First-principles data

Sc2Rh5ZnB2 (P4/mbm) was studied in r2SCAN, where its electrons per atom (filled shells, Sc 3d) equals 1.7, its band centre from the Fermi level (filled shells, Sc 3d) equals -2.78 eV, its electrons per atom (filled shells, Rh 4d) equals 8.3, its band centre from the Fermi level (filled shells, Rh 4d) equals -3.03 eV, its electrons per atom (filled shells, Zn 3d) equals 10 and its band centre from the Fermi level (filled shells, Zn 3d) equals -6.96 eV.

Within SevenNet-0 (machine-learned potential), In5AlN6 (R3) is found to have a lowest optical phonon at the zone centre (negative if imaginary) of 87.12 cm⁻¹.

Aurivillius-phase SrBi4Ti4O15 (Cmc2_1) was studied in HSE06, where its calculated least direct gap equals 4.16 eV, its calculated band gap with spin-orbit coupling equals 3.69 eV and its calculated least direct gap with spin-orbit coupling equals 3.76 eV.

BiSc6S4 (Cmcm) was studied in r2SCAN (remark: metallic, and in good metals electrons carry most of the heat), where its bulk over shear modulus equals 2.11, its longitudinal sound speed equals 5.65 km/s, its transverse sound speed equals 3.05 km/s, its mean sound speed equals 3.40 km/s, its Debye temperature equals 375 K and its minimum lattice thermal conductivity equals 0.90 W/(m K).

Ba2SrCr2O8 (P1) was studied in r2SCAN+U, where its bulk over shear modulus equals 2.45, its longitudinal sound speed equals 4.95 km/s, its transverse sound speed equals 2.55 km/s, its mean sound speed equals 2.85 km/s, its Debye temperature equals 343 K and its minimum lattice thermal conductivity equals 0.91 W/(m K).

CaMnGeO4 (Pnma) was studied in r2SCAN+U, where its magnetic moment equals 0.00 μB per atom.

Within r2SCAN+rVV10, BaGa2Te2S2 (Cccm) (at 300 K) is found to have a lattice thermal conductivity within one 100 nm grain (a) of 1.9 W/(m K), a lattice thermal conductivity within one 100 nm grain (b) of 0.93 W/(m K) and a lattice thermal conductivity within one 100 nm grain (c) of 0.73 W/(m K).

Within PBEsol, HfMo2VC4 (I4/mmm) is found to have an elastic constant C33 of 699.9 GPa, an elastic constant C44 of 149.5 GPa, a Poisson's ratio (Hill average) of 0.249, a longitudinal speed of sound in a polycrystal of 7.790 km/s, a transverse speed of sound in a polycrystal of 4.506 km/s and an elastic Debye temperature of 684.7 K.